At the DFT-PBEsol level, cubic BC4CuN4 [P-43m] (biaxially strained by -1.6% in the (001) plane) shows an energy relative to the unstrained cell of 0.663 meV/atom and a mean in-plane stress, positive in tension of -0.423 GPa. According to DFT-r2SCAN, orthorhombic Sc-Au-Zn compound Sc2Au4Zn5 [Fmmm] has a unscreened plasma energy of free electrons of 2.67 eV, a least unscreened plasma energy over polarisations of 2.60 eV, a lowest plasmon of 11.29 eV, a plasmonic quality −ε1/ε2 at 633 nm of 0.27, a sunlight absorbed by an opaque piece of 39 % and a daylight through a 10 nm film of 26 %. At the r2SCAN with spin–orbit coupling level, orthorhombic lithium magnesium bromide Li2MgBr4 [Cmmm] shows a r2SCAN gap with the coupling of 5.25 eV. According to SevenNet-l3i5 (machine-learned potential), BaFe2Ga5 [Immm] (remark: doubtful: it relaxed to a cell whose proportions differ from the given one's by over 8%) has a lowest optical phonon at the zone centre (negative if imaginary) of -55.23 cm⁻¹. At the r2SCAN+rVV10 level, orthorhombic cesium manganese zirconium selenide CsMnZrSe3 [Cmcm] shows a states at the Fermi level per eV per atom of its element (Mn 3d) of 0.33, a states at the Fermi level per eV per atom of its element (Zr 4d) of 1.08 and a states at the Fermi level per eV per atom of its element (Se 4p) of 0.063. At the HSE06 with spin–orbit coupling level, hole transport in rhombohedral copper magnesium selenide Cu2MgSe2 [R-3m] shows a Seebeck coefficient at 600 K (doping 1e+18 per cm³) of 670 μV/K, a Seebeck coefficient at 600 K (doping 1e+19 per cm³) of 474 μV/K, a Seebeck coefficient at 600 K (doping 1e+20 per cm³) of 289 μV/K and a Seebeck coefficient at 600 K (doping 1e+21 per cm³) of 126 μV/K. According to DFT-r2SCAN, ZrNb2C2 [Immm] has an elastic constant (C44) of 84.3 GPa, an elastic constant (C55) of 158 GPa and an elastic constant (C66) of 131 GPa. At the DFT-r2SCAN level, cubic yttrium bismuth oxide Y3BiO6 [Ia-3] shows a density of 6.14 g/cm³, an energy above competing phases of 40 meV/atom and a cohesive energy of 6.36 eV/atom. At the r2SCAN+rVV10 level, rhombohedral dysprosium osmium oxide Dy6OsO12 [R-3] (remark: 4f moments left out; the magnetic order is undecided) shows a largest atomic moment of 0.91 μB, a magnetisation of 0.09 T and a lead of parallel spins over the best other order of 1 meV per magnetic atom. According to DFT-r2SCAN, orthorhombic nickel boride Ni3B [Pnma] (remark: without LO-TO splitting) has a highest zone-center phonon frequency of 654 cm⁻¹. According to DFT-r2SCAN, tetragonal Nb-Pd-Pt compound Nb6PdPt [I4/mmm] has a reflectance (450 nm) of 59 %, a reflectance (550 nm) of 67 %, a reflectance (633 nm) of 66 % and a reflectance (650 nm) of 66 %. According to DFT-HSE06, rhombohedral Mg4O3Te5 [R3] (remark: doubtful: it includes the strain energy of another functional's geometry) has an energy of mixing from MgO2 and MgTe2 in the Pa-3 structure of 123.1 meV/atom. According to DFT-r2SCAN, monoclinic Rh-Zn-Al compound Rh2Zn2Al7 [C2/m] has a mean interband ε2 from 800 to 2500 nm of 46. At the DFT-r2SCAN level, Janus SnSeS [P3m1] shows a powder d of 13.2 pm/V, a largest d with pump and harmonic polarised alike of 17.6 pm/V and a Miller ratio of 0.040 pm/V. According to mBJ, rhombohedral copper aluminum sulfide CuAlS2 [R-3m] has a hole mass (harmonic mean over directions) of 1.981 m_e. As measured, CuAlS2 (I-42d) has a hole mass of 1.1 m_e (single crystal, heavy holes, topmost valence band V1, from exciton translation mass 1.0-1.3, exciton reflectivity analysis). At the r2SCAN+rVV10 level, spinel CdSe4Y2 [Fd-3m] (for T = 600 K) shows a cubic forces at classical thermal displacements percent of harmonic of 30, a four phonon percent of heat carrying phonons scattering of 23 and a tunnelling percent of conductivity of 13. At the DFT-PBEsol level, hexagonal In-Sn-Cu compound InSnCu2 [P-6m2] (3/3 SL) shows a formation energy of -0.02 eV per atom. At the DFT-r2SCAN level, monoclinic CoI2O6 [P2_1] shows an electron mass (at 10° from [101]) of 3.2 m_e, an electron mass (along b) of 5.5 m_e and an electron mass (at 20° from a) of 8.0 m_e. At the DFT-HSE06 level, cubic barium indium plutonium oxide Ba4InPu3O12 [Im-3m] shows a theoretical band gap of 0.00 eV. At the r2SCAN+rVV10 level, amorphous Hf0.61Si0.24Zr0.15O1.38N0.41 (remark: a learned potential made the glass) shows a Cahill-Pohl minimum thermal conductivity at 300 K of 0.94 W/(m K), a Cahill-Pohl minimum thermal conductivity at high temperature of 1.0 W/(m K), a longitudinal speed of sound of 4.93 km/s and a transverse speed of sound of 2.62 km/s. At the DFT-HSE06 level, monoclinic Ge2Si7Sn3 [Cm] shows a volume of 23.7 Å³ per atom. At the PBEsol+DMFT level, orthorhombic Ni-Mn-Ga compound Ni3Mn3Ga2 [Pmmm] (remark: not the ground state) shows a largest lasting moment of a d shell in the paramagnet of 3.218 μB and a largest instantaneous moment of a d shell of 3.439 μB. According to r2SCAN+rVV10 with HSE06 band edges, the V(Te) defect in monoclinic indium aluminum telluride InAlTe3 [Cc] (4a site, fractional coordinates 0.39, 0.43, 0.65, growth limit where the defect forms most readily) (remark: further charges may be stable) has a formation energy with Fermi level in mid gap of 1.07 eV. At the DFT-r2SCAN level, orthorhombic Ti-Ag-Bi compound Ti6AgBi [Amm2] shows a states at the Fermi level of 0.72 per eV per atom.